Simulation summary

Formula & Symmetry & Case & Method & Remark & Result \\
\hline
Mg-Pd-Au-In compound Mg5PdAu2In2 & P4/mbm & - & r2SCAN meta-GGA & - & Fermi-level density of states g(EF) in the presence of SOC 0.30 per eV per atom \\
NbWSe2Te2 & P-6m2 & - & DFT-LDA & - & near-Fermi-level density of states (DOS, window half-width ≈ 0.2 eV) 0.748 states/eV per atom \\
SnSiS3 & P2_1/c & (110) surface, S (out of 3 S) termination above S, S (out of SnS), Si, Si, S, Sn (out of SnS), 2 S (out of 3 S) and Sn & r²SCAN+rVV10 & - & specific surface energy 0.29 J/m² \\
Ba-Ga-Al compound BaGa3Al & - & (100)-oriented film, about 11 Å thick, with In for the outermost Al & GGA-PBEsol & - & electron work function 3.62 eV \\
Cu-Zn-Ga compound Cu5Zn5Ga2 & R-3m & - & r2SCAN meta-GGA & - & real relative permittivity (n² − k²) at 633 nm -5.3; ε″(633 nm) 22 \\
P6_3/mmc Zr(10-11) on F-43m BAs(110) & - & - & r²SCAN+rVV10 & - & minimum distance across the interface d_min 2.31 Å; interfacial dipole energy -0.981 eV \\
ZnSc2VO6 (zinc scandium vanadium oxide) & P1 & - & r²SCAN+U and HSE06 & signs depend on the cell's orientation & piezoelectric strain tensor component d21 -4.6 pC/N; piezoelectric strain tensor component d22 5.8 pC/N; piezoelectric strain tensor component d23 1.4 pC/N; piezoelectric strain tensor component d24 -11.3 pC/N; piezoelectric strain tensor component d25 1.9 pC/N; piezoelectric strain tensor component d26 -1.5 pC/N \\
ZrS2Br2 & C2/m & +1% biaxial strain in the (001) plane & r²SCAN+D3(BJ) & - & lowest ω_opt(Γ) (< 0 if imaginary) 60.98 1/cm \\
cubic rhenium trioxide & - & at 6 GPa & HSE06 hybrid DFT & - & lowest ω_opt(Γ) (< 0 if imaginary) 389.1 1/cm \\
Fm-3m LaSb(100) on P4_2/mnm SnO2(100), fit 3 & - & - & r²SCAN+rVV10 & this method failed a lab check: work of separation & separation work 1.63 J/m² \\
Rb3ClBr2 & Immm & - & r2SCAN meta-GGA & - & computed VBM–CBM gap 4.99 eV \\
SrMg2As2 (strontium magnesium arsenide) & I4/mmm & - & GGA-PBEsol & - & lowest ω_opt(Γ) (< 0 if imaginary) 55.15 1/cm \\
Ba-Ca-Au-Bi compound BaCaAuBi & F-43m & - & r²SCAN+rVV10 & - & one-dimensional rms displacement of Ba atoms at 0 K 0.042 Å; one-dimensional rms displacement of Ca atoms at 0 K 0.063 Å; one-dimensional rms displacement of Au atoms at 0 K 0.056 Å; one-dimensional rms displacement of Bi atoms at 0 K 0.038 Å \\
ordered Hf0.5Ti0.5S3 & Pm & - & r²SCAN and r²SCAN+rVV10 & - & index of refraction for z polarization 2.415; n (E ∥ a) 2.915; refractive index nb (E ∥ b) 3.177 \\
HfSi2GeO8 & Cmm2 & - & GGA-PBEsol & doubtful: two programs disagree under PBEsol & static relative permittivity 33.9 \\
GaCr5S8 (gallium chromium sulfide) & Cm & - & r2SCAN meta-GGA & - & Ga-site Vzz 0.78 ×10²¹ V/m²; Ga-site field-gradient asymmetry parameter 0.16; magnitude of CQ(Ga) 3.22 MHz; highest NQR transition frequency for Ga 1.62 MHz \\
CaAg2Ge (calcium silver germanide) & P4/nmm & - & r2SCAN meta-GGA & - & Ge-site Vzz 2.79 ×10²¹ V/m²; Ge-site field-gradient asymmetry parameter 0.00; magnitude of CQ(Ge) 13.2 MHz; highest NQR transition frequency for Ge 2.20 MHz \\
AlSbO3 & P2_12_12_1 & - & r²SCAN+rVV10 & - & incompressibility 36 GPa \\
KTaO3–KTa0.75Nb0.25O3 heterointerface, strained to KTa0.75Nb0.25O3 (001) & - & - & a dielectric-dependent hybrid + spin-orbit coupling & this method failed a lab check: barrier for electrons & electron barrier from KTaO3 into KTa0.75Nb0.25O3 -0.269 eV \\
BaYAgTe3 (barium yttrium silver telluride) & Cmcm & - & r²SCAN+rVV10 & - & heat of formation -1.49 eV/atom \\
Ca-La-Au compound CaLaAu10 & Pmmm & - & r2SCAN meta-GGA & - & Im ε_inter at ħω = 3 eV 7.7; Im ε_inter at ħω = 5 eV 5.7 \\
Y2Au6Al3 & R-3c & - & r2SCAN meta-GGA & - & hyperbolic bandwidth 0.00 eV; average interband ε₂ between 800 and 2500 nm 47 \\
Ir3In3Ge4 (iridium indium germanide) & Im-3m & spin-orbit: if heavy & the Boltzmann equation for a metal (r²SCAN, scaled by Ziman's formula, with PBEsol's spin-orbit correction) & - & phonon-limited resistivity at 77 K from the Ziman formula (r2SCAN, including any spin-orbit correction) 9.17 uOhm cm \\
Cd3HgS3Te & Cm & - & DFT-LDA & - & computed VBM–CBM gap 0.16 eV \\